Computed values

Q: What does r²SCAN give for zinc-blende BP?
A: The cell volume is 93.51 Å³ and the number of atoms in the cell is 8.